DFT results

In$_2$GaNSb$_2$ (P3m1) / PBEsol / cell volume: 153.6 Å³ / number of atoms in the cell: 6
ordered Zn$_{0.5}$Hg$_{0.5}$S$_{0.75}$Se$_{0.25}$ (Pm) / PBEsol / volume of the conventional unit cell (8 atoms): 181.9 Å³
HfW$_2$Ta$_3$N$_6$ (Pmm2) / MACE-MPA-0 (machine-learned potential) / conventional cell volume: 131.3 Å³ / number of formula units Z: 1
Au$_2$CdGeSe$_4$ (Amm2) / BEEF-vdW / unit-cell volume: 451.7 Å³ / number of atoms in the cell: 16 / volume per atom: 28.23 Å³
L10 CoPt / PBEsol / volume of the unit cell (2 atoms): 25.97 Å³
Rh5Cu (P-3m1) / rVV10 / conventional cell volume: 84.92 Å³ / number of formula units Z: 1 / volume per atom: 14.15 Å³
TaCdAg (P4/nmm) / r²SCAN-L / unit cell volume: 112.0 Å³ / number of formula units Z: 2
K2TlGaBr6 (Fm-3m) / PBEsol / unit cell volume (40 atoms): 1375 Å³